Calculated properties

Compound  Space group  Functional  Result
MoMnCo  Imma  DFT-r2SCAN  worst-axis resistivity scaling figure of merit ρ0 × λ 14.6 ×10⁻¹⁶ Ω m²
Ca8Sn2Ge  #12  DFT-r2SCAN  worst-axis resistivity scaling figure of merit ρ0 × λ 71.4 ×10⁻¹⁶ Ω m²; current spin polarisation P 26 %
SrIrPdGe2  #129  DFT-r2SCAN  worst-axis resistivity scaling figure of merit ρ0 × λ 29.2 ×10⁻¹⁶ Ω m²
NbNiRh  #38  DFT-r2SCAN  worst-axis resistivity scaling figure of merit ρ0 × λ 36.6 ×10⁻¹⁶ Ω m²